## ZrFe₄Zn₈ (space group I4/mmm, tetragonal)
r²SCAN results
energy above hull: 97 meV/atom
cohesive energy: 2.82 eV/atom
states at Fermi level: 0.61 per eV per atom
unenhanced Sommerfeld coefficient: 18.6 mJ/(mol K²)
density: 7.59 g/cm³

## Mn₄Pd₅Au (space group C2/m, monoclinic)
r²SCAN results
energy above hull: 15 meV/atom
cohesive energy: 4.17 eV/atom
states at Fermi level: 0.18 per eV per atom
unenhanced Sommerfeld coefficient: 4.2 mJ/(mol K²)
density: 10.46 g/cm³
formation energy with spin-orbit coupling: -0.490 eV/atom

## In₃SeS₃ (space group I4̄3m, cubic)
r²SCAN results
energy above hull: 71 meV/atom
cohesive energy: 3.33 eV/atom
states at Fermi level: 0.27 per eV per atom
unenhanced Sommerfeld coefficient: 4.41 mJ/(mol K²)
density: 5.30 g/cm³

## brownmillerite Sr₂MnAlO₅
r2SCAN+U results
vibrational entropy (50 K): 11.7 J/(mol K)
vibrational entropy (100 K): 45.9 J/(mol K)
vibrational entropy (200 K): 122.4 J/(mol K)
vibrational entropy (298 K): 185.4 J/(mol K)
vibrational entropy (600 K): 321.3 J/(mol K)
vibrational entropy (1000 K): 431.1 J/(mol K)

## cesium hexafluoroantimonate (CsSbF₆) (space group R3̄, rhombohedral)
r²SCAN results
isochoric heat capacity (50 K): 64.0 J/(mol K)
isochoric heat capacity (100 K): 101.6 J/(mol K)
isochoric heat capacity (200 K): 144.0 J/(mol K)
isochoric heat capacity (298 K): 166.4 J/(mol K)
isochoric heat capacity (600 K): 188.8 J/(mol K)
isochoric heat capacity (1000 K): 195.2 J/(mol K)

## Sc₃PTe₂ (space group C2/c, monoclinic)
r²SCAN results
energy above hull: 71 meV/atom
cohesive energy: 4.79 eV/atom
states at Fermi level: 0.60 per eV per atom
unenhanced Sommerfeld coefficient: 8.46 mJ/(mol K²)
density: 5.03 g/cm³
formation energy with spin-orbit coupling: -1.447 eV/atom

## Sc₂TiN₂ (space group R3̄m, rhombohedral)
PBEsol+DMFT results
electronic heat capacity coefficient γ: 4.935 mJ/(mol K²)

## BaSnOTe (space group Pnma, orthorhombic)
r2SCAN+rVV10 results
isochoric heat capacity (50 K): 46.4 J/(mol K)
isochoric heat capacity (100 K): 70.4 J/(mol K)
isochoric heat capacity (200 K): 86.8 J/(mol K)
isochoric heat capacity (298 K): 92.8 J/(mol K)
isochoric heat capacity (600 K): 97.6 J/(mol K)
isochoric heat capacity (1000 K): 99.2 J/(mol K)

## diindium pentatelluride (In₂Te₅) (space group I4/m, tetragonal)
GGA-PBEsol results
mean linear thermal expansion coefficient at 300 K: 11.44 10⁻⁶/K
thermal expansion coefficient across the c axis at 300 K: 9.687 10⁻⁶/K
thermal expansion coefficient along the c axis at 300 K: 14.95 10⁻⁶/K
mean Grüneisen parameter at 300 K: 0.547
heat capacity at constant pressure at 300 K: 171.71 J/(mol K)
entropy at 298.15 K: 336.91 J/(mol K)

## Ca₂Pd₆SiP (space group Pmmn, orthorhombic)
r²SCAN results
energy above hull: 96 meV/atom
cohesive energy: 4.44 eV/atom
states at Fermi level: 0.36 per eV per atom
unenhanced Sommerfeld coefficient: 8.5 mJ/(mol K²)
density: 6.92 g/cm³

## Zr₃Ti₃SiAs₂ (space group P6̄2m, hexagonal)
r²SCAN results
energy above hull: 0.0 meV/atom
cohesive energy: 5.66 eV/atom
states at Fermi level: 0.33 per eV per atom
unenhanced Sommerfeld coefficient: 7.02 mJ/(mol K²)
density: 6.24 g/cm³

## LaMoN₃ (space group R3c, rhombohedral)
r²SCAN results
isochoric heat capacity (50 K): 19.0 J/(mol K)
isochoric heat capacity (100 K): 44.5 J/(mol K)
isochoric heat capacity (200 K): 77.5 J/(mol K)
isochoric heat capacity (298 K): 95.5 J/(mol K)
isochoric heat capacity (600 K): 115.0 J/(mol K)
isochoric heat capacity (1000 K): 121.0 J/(mol K)

## VCo₇ (space group P6̄m2, hexagonal)
r²SCAN results
energy above hull: 66 meV/atom
cohesive energy: 4.69 eV/atom
states at Fermi level: 0.81 per eV per atom
unenhanced Sommerfeld coefficient: 15.36 mJ/(mol K²)
density: 8.87 g/cm³

## Ba3V4O13 (space group C2/c)
r²SCAN results
isochoric heat capacity (50 K): 108 J/(mol K)
isochoric heat capacity (100 K): 206 J/(mol K)
isochoric heat capacity (200 K): 316 J/(mol K)
isochoric heat capacity (298 K): 376 J/(mol K)
isochoric heat capacity (600 K): 454 J/(mol K)
isochoric heat capacity (1000 K): 480 J/(mol K)

## ordered Sc₂Te₂.₅Se₀.₅ (space group C2/m, monoclinic)
r2SCAN+rVV10 results
isochoric heat capacity (50 K): 50.0 J/(mol K)
isochoric heat capacity (100 K): 90.5 J/(mol K)
isochoric heat capacity (200 K): 114.0 J/(mol K)
isochoric heat capacity (298 K): 119.5 J/(mol K)
isochoric heat capacity (600 K): 123.5 J/(mol K)
isochoric heat capacity (1000 K): 124.0 J/(mol K)

## HfNbPtS6 (space group P3m1), -1% uniaxial strain along [11-20]
PBEsol+DMFT results
electronic heat capacity coefficient γ: 7.146 mJ/(mol K²)